{"formula": "monoclinic Bi1 Nb2 Ti4", "sg": "No. 5", "xc": "DFT (r2SCAN)", "bulk resistivity times mean free path along the axis where the product is largest [×10⁻¹⁶ Ω m²]": 37.7}